| compound | space group | theory | result |
|---|---|---|---|
| MgNiRhSb | F$\bar{4}$3m | r²SCAN | electrons per atom (filled shells, Sb 5p) 3.8; band centre from the Fermi level (filled shells, Sb 5p) -4.93 eV |
| Ga$_4$La$_3$Ni$_4$ | I$\bar{4}$3m | r²SCAN | electrons per atom (filled shells, Ga 4s) 1.2; band centre from the Fermi level (filled shells, Ga 4s) -6.51 eV; electrons per atom (filled shells, Ga 4p) 2.2; band centre from the Fermi level (filled shells, Ga 4p) -2.34 eV |
| Pt$_6$SbY | P4/mmm | r²SCAN | electrons per atom (filled shells, Sb 5p) 3.0; band centre from the Fermi level (filled shells, Sb 5p) -5.97 eV |
| YCu11Zn | C2/m | r²SCAN | electrons per atom (filled shells, Y 4d) 2.3; band centre from the Fermi level (filled shells, Y 4d) -2.90 eV; electrons per atom (filled shells, Cu 3d) 9.8; band centre from the Fermi level (filled shells, Cu 3d) -3.13 eV; electrons per atom (filled shells, Zn 3d) 10; band centre from the Fermi level (filled shells, Zn 3d) -7.72 eV |
| Hf3Pd12Ga | P4/mmm | r²SCAN | electrons per atom (filled shells, Ga 4p) 1.9; band centre from the Fermi level (filled shells, Ga 4p) -3.94 eV |
| BCrV | Pnma | r²SCAN | electrons per atom (filled shells, V 3d) 3.8; band centre from the Fermi level (filled shells, V 3d) -2.35 eV; electrons per atom (filled shells, Cr 3d) 5.1; band centre from the Fermi level (filled shells, Cr 3d) -2.60 eV; electrons per atom (filled shells, B 2p) 2.7; band centre from the Fermi level (filled shells, B 2p) -3.62 eV |
| CaLa$_7$O$_{24}$Sc$_8$ | Pm | r²SCAN | electrons per atom (filled shells, La 5d) 1.2; band centre from the Fermi level (filled shells, La 5d) -2.01 eV; electrons per atom (filled shells, La 4f) 0.2; band centre from the Fermi level (filled shells, La 4f) -1.11 eV; electrons per atom (filled shells, Sc 3d) 1.2; band centre from the Fermi level (filled shells, Sc 3d) -2.01 eV |
| AgPS$_4$Zn | I$\bar{4}$ | r²SCAN | electrons per atom (filled shells, Ag 4d) 9.8; band centre from the valence band top (filled shells, Ag 4d) -2.80 eV; electrons per atom (filled shells, Zn 3d) 10; band centre from the valence band top (filled shells, Zn 3d) -6.60 eV; electrons per atom (filled shells, P 3p) 2.8; electrons per atom (filled shells, S 3p) 4.7 |
| As$_2$Dy$_2$Ni | P6$_3$/mmc | r²SCAN | electrons per atom (filled shells, Dy 5d) 2.1; electrons per atom (filled shells, Ni 3d) 9.0; band centre from the Fermi level (filled shells, Ni 3d) -1.67 eV; electrons per atom (filled shells, As 4s) 1.5; band centre from the Fermi level (filled shells, As 4s) -11.22 eV; electrons per atom (filled shells, As 4p) 3.9 |
| Cu$_4$La$_2$SnZn | P$\bar{3}$m1 | r²SCAN | electrons per atom (filled shells, Zn 3d) 10; band centre from the Fermi level (filled shells, Zn 3d) -7.34 eV; electrons per atom (filled shells, Sn 5s) 1.4; band centre from the Fermi level (filled shells, Sn 5s) -7.97 eV; electrons per atom (filled shells, Sn 5p) 3.3; band centre from the Fermi level (filled shells, Sn 5p) -2.79 eV |
| Rh$_3$Si$_5$U$_2$ | Ibam | r²SCAN | electrons per atom (filled shells, U 6d) 2.8; band centre from the Fermi level (filled shells, U 6d) -3.39 eV; electrons per atom (filled shells, U 5f) 2.9; band centre from the Fermi level (filled shells, U 5f) -0.66 eV; electrons per atom (filled shells, Rh 4d) 8.3; band centre from the Fermi level (filled shells, Rh 4d) -3.49 eV |
| AlLi$_4$O$_6$Sb | C2 | r²SCAN | electrons per atom (filled shells, O 2p) 5.2; band centre from the valence band top (filled shells, O 2p) -1.91 eV |
| Ag$_3$Au$_4$Cu$_2$ | C2/m | r²SCAN | electrons per atom (filled shells, Cu 3d) 9.8; band centre from the Fermi level (filled shells, Cu 3d) -2.35 eV; electrons per atom (filled shells, Ag 4d) 9.9; band centre from the Fermi level (filled shells, Ag 4d) -4.78 eV; electrons per atom (filled shells, Au 5d) 9.8; band centre from the Fermi level (filled shells, Au 5d) -4.52 eV |
| EuIO$_9$V$_2$ | Pbcm | r²SCAN | electrons per atom (filled shells, I 5p) 2.2; band centre from the valence band top (filled shells, I 5p) -5.01 eV; electrons per atom (filled shells, O 2p) 4.8; band centre from the valence band top (filled shells, O 2p) -2.29 eV |
| AgMnSe$_4$Zn$_2$ | I$\bar{4}$2m | r²SCAN | electrons per atom (filled shells, Se 4p) 5.0; band centre from the Fermi level (filled shells, Se 4p) -2.74 eV |
| Ge$_6$Nd$_2$Zn$_3$ | Cmcm | r²SCAN | electrons per atom (filled shells, Ge 4p) 3.0; band centre from the Fermi level (filled shells, Ge 4p) -3.39 eV |
| CTiV | Pnma | r²SCAN | electrons per atom (filled shells, Ti 3d) 2.8; band centre from the Fermi level (filled shells, Ti 3d) -1.99 eV; electrons per atom (filled shells, V 3d) 3.8; band centre from the Fermi level (filled shells, V 3d) -2.02 eV; electrons per atom (filled shells, C 2p) 3.3; band centre from the Fermi level (filled shells, C 2p) -3.89 eV |
| AuHfZnZr | Amm2 | r²SCAN | electrons per atom (filled shells, Hf 5d) 3.1; band centre from the Fermi level (filled shells, Hf 5d) -2.03 eV; electrons per atom (filled shells, Zr 4d) 3.3; band centre from the Fermi level (filled shells, Zr 4d) -1.66 eV; electrons per atom (filled shells, Au 5d) 9.5; band centre from the Fermi level (filled shells, Au 5d) -5.50 eV |
| Au$_6$Cu$_5$Mg | Immm | r²SCAN | electrons per atom (filled shells, Cu 3d) 9.8; band centre from the Fermi level (filled shells, Cu 3d) -2.55 eV; electrons per atom (filled shells, Au 5d) 9.8; band centre from the Fermi level (filled shells, Au 5d) -4.90 eV |
| BiCoSe | Pmn2$_1$ | r²SCAN | electrons per atom (filled shells, Bi 6s) 1.8; band centre from the Fermi level (filled shells, Bi 6s) -11.31 eV; electrons per atom (filled shells, Bi 6p) 3.1; band centre from the Fermi level (filled shells, Bi 6p) -3.49 eV; electrons per atom (filled shells, Co 3d) 7.9; band centre from the Fermi level (filled shells, Co 3d) -1.83 eV |
| Au$_4$BaBi | F$\bar{4}$3m | r²SCAN | electrons per atom (filled shells, Bi 6p) 3.8; band centre from the Fermi level (filled shells, Bi 6p) -2.32 eV |
| CoGePt$_6$ | Fmmm | r²SCAN | electrons per atom (filled shells, Ge 4p) 2.8; band centre from the Fermi level (filled shells, Ge 4p) -5.25 eV |
| K2PdH2F8 | P21/c | r²SCAN | electrons per atom (filled shells, F 2p) 5.6; band centre from the valence band top (filled shells, F 2p) -2.74 eV |
| Ba$_2$GaMg$_{16}$ | R3m | r²SCAN | electrons per atom (filled shells, Ba 5p) 6.0; band centre from the Fermi level (filled shells, Ba 5p) -13.73 eV; electrons per atom (filled shells, Ga 4s) 1.8; band centre from the Fermi level (filled shells, Ga 4s) -5.70 eV; electrons per atom (filled shells, Ga 4p) 3.6; band centre from the Fermi level (filled shells, Ga 4p) -1.94 eV |
| ZnSn3(P2O7)2 | P21/c | r²SCAN | electrons per atom (filled shells, Zn 3d) 9.9; band centre from the valence band top (filled shells, Zn 3d) -6.37 eV; electrons per atom (filled shells, Sn 5s) 1.6; band centre from the valence band top (filled shells, Sn 5s) -4.42 eV; electrons per atom (filled shells, Sn 5p) 1.1; band centre from the valence band top (filled shells, Sn 5p) -4.50 eV |
| Cu4Zn3Al | I4/mmm | r²SCAN | electrons per atom (filled shells, Cu 3d) 9.8; band centre from the Fermi level (filled shells, Cu 3d) -3.67 eV; electrons per atom (filled shells, Zn 3d) 10; band centre from the Fermi level (filled shells, Zn 3d) -7.85 eV; electrons per atom (filled shells, Al 3p) 3.2; band centre from the Fermi level (filled shells, Al 3p) -4.12 eV |
| Ag$_3$KS$_4$Zr | P$\bar{4}$3m | r2SCAN+rVV10 | electrons per atom (filled shells, K 3p) 6.0; band centre from the valence band top (filled shells, K 3p) -13.27 eV; electrons per atom (filled shells, Ag 4d) 9.8; band centre from the valence band top (filled shells, Ag 4d) -3.26 eV; electrons per atom (filled shells, Zr 4d) 2.9; electrons per atom (filled shells, S 3p) 4.8 |
| brownmillerite-type Ca$_2$Co$_2$O$_5$ | Pbcm | r2SCAN+U | electrons per atom (filled shells, Co 3d) 7.0; band centre from the Fermi level (filled shells, Co 3d) -3.85 eV; electrons per atom (filled shells, O 2p) 5.2; band centre from the Fermi level (filled shells, O 2p) -2.72 eV |
| CsF$_6$NaSe | P312 | r²SCAN | electrons per atom (filled shells, Cs 5p) 6.0; band centre from the valence band top (filled shells, Cs 5p) -5.78 eV; electrons per atom (filled shells, Se 4p) 1.6; band centre from the valence band top (filled shells, Se 4p) -6.20 eV; electrons per atom (filled shells, F 2p) 5.5; band centre from the valence band top (filled shells, F 2p) -3.18 eV |
| Ba2AuGe | P21/m | r²SCAN | electrons per atom (filled shells, Ba 5p) 6.0; band centre from the Fermi level (filled shells, Ba 5p) -14.13 eV; electrons per atom (filled shells, Au 5d) 9.8; band centre from the Fermi level (filled shells, Au 5d) -4.59 eV; electrons per atom (filled shells, Ge 4s) 1.8; band centre from the Fermi level (filled shells, Ge 4s) -7.87 eV |
| BrCl$_4$I$_3$Rb$_8$ | R$\bar{3}$m | r2SCAN+rVV10 | electrons per atom (filled shells, Cl 3p) 5.8; band centre from the valence band top (filled shells, Cl 3p) -1.44 eV |
| Cu$_3$Si$_2$Zr | C2/m | r²SCAN | electrons per atom (filled shells, Zr 4d) 3.3; band centre from the Fermi level (filled shells, Zr 4d) -2.56 eV; electrons per atom (filled shells, Cu 3d) 9.7; band centre from the Fermi level (filled shells, Cu 3d) -3.87 eV; electrons per atom (filled shells, Si 3p) 3.3; band centre from the Fermi level (filled shells, Si 3p) -4.04 eV |